formula	space group	functional	result
BaAg2SnSe2S2	C2	r2SCAN+rVV10	mean phonon frequency (Ag) 74 cm-1; mean phonon frequency (Ba) 77 cm-1; mean phonon frequency (Sn) 146 cm-1; mean phonon frequency (Se) 134 cm-1; mean phonon frequency (S) 221 cm-1
CrW<sub>2</sub>Te<sub>2</sub>Se<sub>4</sub>	Pc, No. 7	r2SCAN+rVV10	mean phonon frequency (Cr) 211 cm-1; mean phonon frequency (W) 161 cm-1; mean phonon frequency (Te) 112 cm-1; mean phonon frequency (Se) 196 cm-1
Ba<sub>3</sub>Bi<sub>2</sub>RuO<sub>9</sub>	P-1, No. 2	DFT-r2SCAN	mean phonon frequency (Ba) 91 cm-1; mean phonon frequency (Bi) 122 cm-1; mean phonon frequency (Ru) 247 cm-1; mean phonon frequency (O) 315 cm-1
D019 Co<sub>3</sub>Pt	-	DFT-r2SCAN	mean phonon frequency (Co) 210 cm-1; mean phonon frequency (Pt) 127 cm-1
ZnCrN<sub>2</sub>	Pna2<sub>1</sub>, No. 33	DFT-r2SCAN	mean phonon frequency (Zn) 170 cm-1; mean phonon frequency (Cr) 298 cm-1; mean phonon frequency (N) 512 cm-1
CaFeSn(PO<sub>4</sub>)<sub>3</sub>	R3c, No. 161	r2SCAN+U	mean phonon frequency (Ca) 191 cm-1; mean phonon frequency (Fe) 254 cm-1; mean phonon frequency (Sn) 217 cm-1; mean phonon frequency (P) 653 cm-1; mean phonon frequency (O) 506 cm-1
Mg<sub>2</sub>TaN<sub>3</sub>	Cmc2<sub>1</sub>, No. 36	DFT-r2SCAN	mean phonon frequency (Mg) 314 cm-1; mean phonon frequency (Ta) 186 cm-1; mean phonon frequency (N) 550 cm-1
Mo<sub>2</sub>Ga<sub>2</sub>C	P6<sub>3</sub>/mmc, No. 194	DFT-r2SCAN	mean phonon frequency (Mo) 211 cm-1; mean phonon frequency (Ga) 143 cm-1; mean phonon frequency (C) 583 cm-1
Cs2Zn3O4	Ibam	DFT-r2SCAN	mean phonon frequency (Cs) 75 cm-1; mean phonon frequency (Zn) 180 cm-1; mean phonon frequency (O) 369 cm-1
Na<sub>4</sub>B<sub>2</sub>O<sub>5</sub>	C2/c, No. 15	DFT-r2SCAN	mean phonon frequency (Na) 203 cm-1; mean phonon frequency (B) 896 cm-1; mean phonon frequency (O) 468 cm-1
Rb<sub>2</sub>Ni(SO<sub>4</sub>)<sub>2</sub>·6H<sub>2</sub>O Tutton salt	-	r2SCAN+U	mean phonon frequency (Rb) 74 cm-1; mean phonon frequency (Ni) 213 cm-1; mean phonon frequency (H) 1713 cm-1; mean phonon frequency (S) 672 cm-1; mean phonon frequency (O) 457 cm-1
Zr2V3Ru	P63/mmc	DFT-r2SCAN	mean phonon frequency (Zr) 167 cm-1; mean phonon frequency (V) 208 cm-1; mean phonon frequency (Ru) 170 cm-1